DFT results

## CdGaON (Pca21)
r2SCAN meta-GGA results
RMS displacement per Cartesian direction of Cd atoms at 0 K: 3.9 pm
RMS displacement per Cartesian direction of Cd atoms at room temperature: 9.1 pm